Simulation summary

Compound & Space group & Functional & Remark & Result \\
\hline
SnGe5Si2 & Cmm2, orthorhombic & PBEsol & - & unit cell volume 374.5 Å³; number of formula units Z 2 \\
Zn2AgZr3 & P4mm, tetragonal & LDA & doubtful: it relaxed to a cell whose proportions differ from the given one's by over 8% & unit cell volume 106.3 Å³; number of formula units Z 1; volume per atom 17.71 Å³ \\
BAs & P-6m2, hexagonal & r2SCAN+rVV10 & - & unit cell volume (4 atoms) 74.27 Å³ \\
AlTaZrC & P-3m1, trigonal & PBEsol & - & unit cell volume 123.8 Å³; number of atoms in the cell 8; volume per atom 15.47 Å³ \\
L10 PdAg & P4/mmm, tetragonal & LDA & - & unit cell volume (2 atoms) 30.12 Å³ \\
W3Ta3N4 & P4mm, tetragonal & PET-OMat-S (machine-learned potential) & - & unit cell volume 118.8 Å³; number of formula units Z 1 \\
α-LiFeO2-type InLiO2 & - & r2SCAN+rVV10 & - & unit cell volume 172.6 Å³; number of atoms in the cell 16 \\
HoKRb2F6 & Fm-3m, cubic & r2SCAN & - & unit cell volume (40 atoms) 802.4 Å³ \\